Computed values

When niobium gallium carbide (Nb₂GaC) [R3m, #160] is calculated with DFT-r2SCAN (remark: doubtful: two programs disagree under PBEsol), the c-axis length is 20.57 angstrom. We ran DFT-r2SCAN on the Pt-Co-Ru-Al compound Pt₂CoRu₅Al₈ [I4/mmm, #139] (ε_biax = -1% in the (100) plane) and found that its c-axis length is 23.41 angstrom, its mass per unit volume is 9.290 g cm⁻³, its nearest-neighbor distance averaged over all atoms is 2.526 angstrom, its shortest center-to-vertex distance in the Al coordination polyhedron is 2.492 angstrom, its largest Al–ligand distance in the first coordination shell is 3.200 angstrom and its strain perpendicular to the (100) plane is 0.666 %.